Calculated properties

According to PBEsol, HfZrO4 in P-4m2 has a unit cell volume (6 atoms) of 65.64 Å³.
At the PBEsol level, Pt2NbLi in #123 shows a unit cell volume (Z = 1) of 56.62 Å³ and a volume per atom of 14.15 Å³.
According to MACE-MPA-0 (machine-learned potential), Cs2Pb2Sn2O7 in P-3 has a conventional cell volume of 316.6 Å³ and a number of atoms in the cell of 13.
At the PBEsol level, K2SnI6 in P4/mnc shows a unit cell volume of 716.1 Å³, a number of formula units Z of 2 and a volume per atom of 39.78 Å³.
According to PET-OMat-S (machine-learned potential), TaWC2 in P-6m2 has a unit-cell volume (4 atoms) of 44.20 Å³.
According to r2SCAN, Hf2Si2SO7 in #8 has a volume of the conventional unit cell of 289.2 Å³ and a number of atoms in the cell of 24.
According to PET-OMAD-S (machine-learned potential), Al6CuTi in #65 has a cell volume (Z = 2) of 247.6 Å³.
According to PBE, orthorhombic NbKO3 has a cell volume V of 134.1 Å³ and a number of formula units Z of 2.
According to r2SCAN, YNi5H in P3m1 has a unit cell volume (7 atoms) of 83.93 Å³.
At the PBEsol level, L12 Ir3Sc in #221 shows a cell volume (4 atoms) of 59.14 Å³ and a volume per atom of 14.78 Å³.
At the PBEsol level, Zn5VHf6 in #65 shows a unit cell volume of 416.4 Å³ and a number of formula units Z of 2.
At the PET-OMAD-S (machine-learned potential) level, Al2MgS2Se2 in #1 shows a unit cell volume (7 atoms) of 163.1 Å³.